Simulation summary

According to r2SCAN+rVV10, P11I3 [Cm, no. 8] has a calculated min. direct gap (incl. SOC) of 1.13 eV. According to r2SCAN, LaAcO2Te [I4mm, no. 107] has a calculated min. direct gap (incl. SOC) of 2.42 eV. According to r2SCAN+rVV10, Cs2TiCu2Po4 [C222, no. 21] has a calculated min. direct gap (incl. SOC) of 1.08 eV.